Computed values

At the r2SCAN+rVV10 level, Cmc2<sub>1</sub> bismuth metasilicate (110) covered by P4/mmm MnIr(112) (remark: this method failed a lab check: work of separation) shows a work of separation of 1.90 J/m².
According to r2SCAN+rVV10, F-43m CdTe(110) on P-43m Cu3TaTe4(110) has a work of separation of 0.501 J/m², a shortest distance across of 2.49 Å and an interface dipole of 0.246 eV.